[r2SCAN+rVV10] Fm-3m NbC(100) on Fm-3m PbSe(100): minimum interfacial distance = 2.92 Å